DFT results

Compound; Space group; Case; Theory; Remark; Result
SnNb3S6; P6_3/mcm; hole-type charge carriers; HSE06 + spin-orbit coupling; -; "Seebeck coefficient (1e+18 cm⁻³ doping, 600 K) 21 uV/K; Seebeck coefficient (1e+19 cm⁻³ doping, 600 K) 21 uV/K; Seebeck coefficient (1e+20 cm⁻³ doping, 600 K) 20 uV/K; Seebeck coefficient (1e+21 cm⁻³ doping, 600 K) 17 uV/K"
Zn4BeS5; I-4m2; electrons; r2SCAN + spin-orbit coupling; -; "Seebeck coefficient (1e+18 cm⁻³ doping, 600 K) -402 uV/K; Seebeck coefficient (1e+19 cm⁻³ doping, 600 K) -212 uV/K; Seebeck coefficient (1e+20 cm⁻³ doping, 600 K) -77 uV/K"
SrCu2GeSe4; Ama2; hole-type charge carriers; r2SCAN + spin-orbit coupling; The undoped crystal's own electrons and holes change the coefficient by 10 μV/K or more up to 10¹⁹ per cm³ at 900 K, and the second set's often at heavier doping and lower temperature too. Those values hang on the gap, and on giving electrons and holes the same relaxation time. r2SCAN usually makes a gap too narrow. HSE06 gives these bands a gap of 1.70 eV; "Seebeck coefficient (1e+18 cm⁻³ doping, 600 K) 654 uV/K; Seebeck coefficient (1e+19 cm⁻³ doping, 600 K) 457 uV/K; Seebeck coefficient (1e+20 cm⁻³ doping, 600 K) 264 uV/K; Seebeck coefficient (1e+21 cm⁻³ doping, 600 K) 103 uV/K"
ZnAu2F8; P2_1/c; hole-type charge carriers; HSE06 + spin-orbit coupling; The holes are so heavy that they may hop rather than move in bands, which the calculation assumes; "Seebeck coefficient (1e+18 cm⁻³ doping, 600 K) 841 uV/K; Seebeck coefficient (1e+19 cm⁻³ doping, 600 K) 643 uV/K; Seebeck coefficient (1e+20 cm⁻³ doping, 600 K) 444 uV/K; Seebeck coefficient (1e+21 cm⁻³ doping, 600 K) 245 uV/K"
alpha-Hg2MoO4; C2/c; holes; r2SCAN + spin-orbit coupling; -; "Seebeck coefficient (1e+18 cm⁻³ doping, 600 K) 638 uV/K; Seebeck coefficient (1e+19 cm⁻³ doping, 600 K) 441 uV/K; Seebeck coefficient (1e+20 cm⁻³ doping, 600 K) 255 uV/K; Seebeck coefficient (1e+21 cm⁻³ doping, 600 K) 110 uV/K"